Calculated properties

Calculations on MgCuGa (Imma) with r²SCAN yield a colour CIELAB (L*) of 88, a colour CIELAB (a*) of 0.00, a colour CIELAB (b*) of 2 and a colour CIELAB (C*) of 2. With r2SCAN+rVV10, we obtain for Ca$_8$As$_5$S (I$\bar{4}$) a colour CIELAB (L*) of 59, a colour CIELAB (a*) of -3, a colour CIELAB (b*) of -12 and a colour CIELAB (C*) of 13. Calculations on LaRh$_2$Si$_2$ (I4/mmm) with r²SCAN yield a colour CIELAB (L*) of 72, a colour CIELAB (a*) of 4, a colour CIELAB (b*) of 1 and a colour CIELAB (C*) of 4. With r²SCAN, we obtain for Y$_5$RuAu$_2$ (Pbam) a colour CIELAB (L*) of 75, a colour CIELAB (a*) of -1, a colour CIELAB (b*) of 4 and a colour CIELAB (C*) of 4.